At the DFT-r2SCAN level, ErYCu$_2$O$_4$ (No. 164) shows an erbium 5d occupation number per atom of 1.2, an occupied Er 5d band centre relative to the VBM of -3.93 eV, an yttrium 4d occupation number per atom of 1.2, an occupied Y 4d band centre relative to the VBM of -3.86 eV, a copper 3d occupation number per atom of 9.6 and an occupied Cu 3d band centre relative to the VBM of -1.03 eV.
At the DFT-r2SCAN level, LaZn3Si2 (C2/m) shows a lanthanum 5d occupation number per atom of 2.6, a normalized first moment of the occupied La 5d projected density of states about E$_F$ of -3.08 eV, a lanthanum 4f occupation number per atom of 0.2, a normalized first moment of the occupied La 4f projected density of states about E$_F$ of -1.75 eV, a zinc 3d occupation number per atom of 9.9 and a normalized first moment of the occupied Zn 3d projected density of states about E$_F$ of -8.18 eV.
At the DFT-r2SCAN level, NbVPt6 (P4/mmm) shows a niobium 4d occupation number per atom of 4.0, a normalized first moment of the occupied Nb 4d projected density of states about E$_F$ of -4.21 eV, a vanadium 3d occupation number per atom of 3.7, a normalized first moment of the occupied V 3d projected density of states about E$_F$ of -2.14 eV, a platinum 5d occupation number per atom of 8.9 and a normalized first moment of the occupied Pt 5d projected density of states about E$_F$ of -4.07 eV.
According to DFT-r2SCAN, Zr4Ti2Ga3C3 (C2/c) has a zirconium 4d occupation number per atom of 2.9, a normalized first moment of the occupied Zr 4d projected density of states about E$_F$ of -2.53 eV, a titanium 3d occupation number per atom of 2.7, a normalized first moment of the occupied Ti 3d projected density of states about E$_F$ of -2.10 eV, a gallium 4s occupation number per atom of 1.2 and a normalized first moment of the occupied Ga 4s projected density of states about E$_F$ of -5.99 eV.
At the r2SCAN+rVV10 level, AgBi(IO$_3$)$_4$ (No. 9) shows a silver 4d occupation number per atom of 9.9, an occupied Ag 4d band centre relative to the VBM of -1.11 eV, a bismuth 6s occupation number per atom of 1.9, an occupied Bi 6s band centre relative to the VBM of -8.50 eV, a bismuth 6p occupation number per atom of 1.1 and an occupied Bi 6p band centre relative to the VBM of -5.16 eV.
At the DFT-r2SCAN level, Sr2Ir2Al3 (C2/m) shows an iridium 5d occupation number per atom of 8.4, a normalized first moment of the occupied Ir 5d projected density of states about E$_F$ of -2.64 eV, an aluminum 3p occupation number per atom of 2.3 and a normalized first moment of the occupied Al 3p projected density of states about E$_F$ of -3.09 eV.
At the r2SCAN+rVV10 level, Na$_3$Y$_3$NpTe$_8$ (No. 166) shows an yttrium 4d occupation number per atom of 1.8, a neptunium 6d occupation number per atom of 2.3, a neptunium 5f occupation number per atom of 4.0, an occupied Np 5f band centre relative to the VBM of -0.87 eV, a tellurium 5s occupation number per atom of 1.7 and an occupied Te 5s band centre relative to the VBM of -10.10 eV.
At the r2SCAN+U level, FeAlO$_4$ (No. 109) shows an iron 3d occupation number per atom of 5.6, a normalized first moment of the occupied Fe 3d projected density of states about E$_F$ of -5.67 eV, an aluminum 3p occupation number per atom of 0.6, a normalized first moment of the occupied Al 3p projected density of states about E$_F$ of -4.47 eV, an oxygen 2p occupation number per atom of 4.9 and a normalized first moment of the occupied O 2p projected density of states about E$_F$ of -3.15 eV.
At the DFT-r2SCAN level, Mn$_5$Si$_3$ (No. 140) shows a manganese 3d occupation number per atom of 5.9, a normalized first moment of the occupied Mn 3d projected density of states about E$_F$ of -2.34 eV, a silicon 3p occupation number per atom of 3.2 and a normalized first moment of the occupied Si 3p projected density of states about E$_F$ of -4.17 eV.
At the DFT-r2SCAN level, LaRuPO (No. 129) shows a phosphorus 3p occupation number per atom of 3.4, a normalized first moment of the occupied P 3p projected density of states about E$_F$ of -4.14 eV, an oxygen 2p occupation number per atom of 4.6 and a normalized first moment of the occupied O 2p projected density of states about E$_F$ of -3.85 eV.
At the DFT-r2SCAN level, La$_2$Ni$_4$Ga$_5$ (No. 69) shows a gallium 4s occupation number per atom of 1.1, a normalized first moment of the occupied Ga 4s projected density of states about E$_F$ of -6.84 eV, a gallium 4p occupation number per atom of 2.3 and a normalized first moment of the occupied Ga 4p projected density of states about E$_F$ of -3.36 eV.
At the DFT-r2SCAN level, Sr$_2$Au$_3$AlSn$_4$ (No. 115) shows a gold 5d occupation number per atom of 9.7, a normalized first moment of the occupied Au 5d projected density of states about E$_F$ of -5.10 eV, an aluminum 3p occupation number per atom of 2.2, a normalized first moment of the occupied Al 3p projected density of states about E$_F$ of -4.03 eV, a tin 5s occupation number per atom of 1.5 and a normalized first moment of the occupied Sn 5s projected density of states about E$_F$ of -7.61 eV.
According to DFT-r2SCAN, Li$_2$Mg$_2$NiPtIn$_2$ (No. 115) has a nickel 3d occupation number per atom of 9.0, a normalized first moment of the occupied Ni 3d projected density of states about E$_F$ of -1.50 eV, a platinum 5d occupation number per atom of 9.3, a normalized first moment of the occupied Pt 5d projected density of states about E$_F$ of -3.37 eV, an indium 5s occupation number per atom of 1.4 and a normalized first moment of the occupied In 5s projected density of states about E$_F$ of -6.09 eV.
At the DFT-r2SCAN level, CeZn$_5$ (No. 191) shows a cerium 5d occupation number per atom of 3.2, a normalized first moment of the occupied Ce 5d projected density of states about E$_F$ of -2.21 eV, a cerium 4f occupation number per atom of 1.2, a normalized first moment of the occupied Ce 4f projected density of states about E$_F$ of -0.37 eV, a zinc 3d occupation number per atom of 10 and a normalized first moment of the occupied Zn 3d projected density of states about E$_F$ of -7.64 eV.
At the r2SCAN+U level, Ti$_6$O$_7$ (No. 2) shows a titanium 3d occupation number per atom of 2.4, a normalized first moment of the occupied Ti 3d projected density of states about E$_F$ of -3.33 eV, an oxygen 2p occupation number per atom of 5.0 and a normalized first moment of the occupied O 2p projected density of states about E$_F$ of -6.10 eV.
According to DFT-r2SCAN, La$_2$Pt$_6$Sb (No. 12) has an antimony 5s occupation number per atom of 1.4, a normalized first moment of the occupied Sb 5s projected density of states about E$_F$ of -10.83 eV, an antimony 5p occupation number per atom of 3.2 and a normalized first moment of the occupied Sb 5p projected density of states about E$_F$ of -4.78 eV.